1. RbMgFe$_2$Br$_8$ [P1]: r2SCAN+U+rVV10 shifted to the HSE06 gap RI at 589 nm (almost normal to the bc plane) 2.02, refractive index for 589 nm light polarised at an angle of 6° to the b-axis 2.02, real part of the refractive index for E ∥ c at 589 nm 2.10
2. Li3P7 [P212121], Se on P's site, site 4a at 0.03 0.93 0.23: HSE06 hybrid DFT (remark: further charges may be stable) (−/+) level relative to the valence band maximum 1.48 eV, (−/+) level's depth below the conduction band minimum 1.06 eV
3. baddeleyite-type HfO$_2$, S–vacancy defect pair (S$_{\mathrm{O}}$–v$_{\mathrm{O}}$): HSE06 hybrid DFT (remark: a level of S_O–v_O may be missing) binding energy of the complex ((S$_{\mathrm{O}}$–v$_{\mathrm{O}}$)$^{4+}$ from S$_{\mathrm{O}}^{2+}$ + v$_{\mathrm{O}}^{2+}$, energy released on pairing) 0.53 eV, binding energy of the complex ((S$_{\mathrm{O}}$–v$_{\mathrm{O}}$)$^{2+}$ from S$_{\mathrm{O}}^{0}$ + v$_{\mathrm{O}}^{2+}$, energy released on pairing) 1.40 eV, binding energy of the complex ((S$_{\mathrm{O}}$–v$_{\mathrm{O}}$)$^{+}$ from S$_{\mathrm{O}}^{0}$ + v$_{\mathrm{O}}^{+}$, energy released on pairing) 0.75 eV, binding energy of the complex ((S$_{\mathrm{O}}$–v$_{\mathrm{O}}$)$^{0}$ from S$_{\mathrm{O}}^{0}$ + v$_{\mathrm{O}}^{0}$, energy released on pairing) 0.34 eV, binding energy of the complex ((S$_{\mathrm{O}}$–v$_{\mathrm{O}}$)$^{2-}$ from S$_{\mathrm{O}}^{-}$ + v$_{\mathrm{O}}^{-}$, energy released on pairing) 0.52 eV
4. V$_6$CrMn (011) [Amm2], VMn termination above VCr: r2SCAN meta-GGA work function 3.92 eV
5. MgCdSi2As4 [I-4], Mg on Cd's site, in the growth that favours it most: r2SCAN with HSE06 band edges defect formation energy with E$_F$ halfway between the VBM and CBM -0.03 eV
6. Sn$_3$Bi$_8$ [P$\bar{1}$]: r2SCAN+rVV10 Fermi-level DOS projected onto Sn 5s orbitals (per eV per Sn atom) 0.092, Fermi-level DOS projected onto Sn 5p orbitals (per eV per Sn atom) 0.32, Fermi-level DOS projected onto Bi 6s orbitals (per eV per Bi atom) 0.036, Fermi-level DOS projected onto Bi 6p orbitals (per eV per Bi atom) 0.42
7. δ-Al$_3$Ni$_2$, +2.25% shear strain between [0001] and [11-20]: r2SCAN meta-GGA minimum optical phonon frequency ω$_{min}$ at the Γ point (imaginary modes negative) 206.9 cm-1
8. AgHgPO$_4$ [Fdd2]: r2SCAN meta-GGA electron DOS effective mass 0.52 m0, N$_c$ at 300 K 9.5e+18 cm^-3, energy difference between the first and second conduction bands 2.18 eV, hole effective mass 3.1 m0, m$_{dh}$* 5.7 m0, effective density of states at the valence band edge at 300 K 3.4e+20 cm^-3
9. C$_{12}$H$_8$N$_4$S$_2$ (100) [P2$_1$/c]: r2SCAN+rVV10 surface ionisation energy 3.66 eV
10. Al$_2$Si$_2$O$_7$ [C2/c], Si self-interstitial: DD-RSH-CAM (2−/−) level relative to the valence band maximum 7.56 eV, (2−/−) level's depth below the conduction band minimum 2.14 eV
11. D022 VPt$_3$ [I4/mmm]: HSEsol minimum optical phonon frequency ω$_{min}$ at the Γ point (imaginary modes negative) 110.1 cm-1
12. Cs$_2$OsOCl$_5$ [I4mm]: r2SCAN+rVV10 ΔE$_f$ -1.53 eV atom⁻¹
13. NbTcSi [P$\bar{6}$2m]: r2SCAN meta-GGA (ρλ)_max (worst transport axis) 21.1 ×10⁻¹⁶ Ω m²
14. Ba3(PO4)2 [R-3m], O vacancy, site 18h at 0.15 0.85 0.57, in the growth that favours it most: r2SCAN with HSE06 band edges (remark: further charges may be stable) E$_f$(q = +2, E$_F$ = E$_{VBM}$) -4.97 eV, E$_f$(q = +1, E$_F$ = E$_{VBM}$) -1.67 eV, E$_f$(q = 0, E$_F$ = E$_{VBM}$) 1.00 eV
15. Hf$_2$CoAl$_3$ [P6$_3$/mmc]: GGA-PBEsol computed E$_{gap}$ 0.00 eV
16. Mn$_5$GaB$_2$ (103) [I4/mcm]: r2SCAN meta-GGA surface energy 1.95 J m-2